CsPTeSe3 (C2/m, monoclinic) was studied in r²SCAN+rVV10, where its zz component of the Te electric-field-gradient tensor in its principal axis system equals -111 ×10²¹ V/m² and its EFG asymmetry (Te) equals 0.24.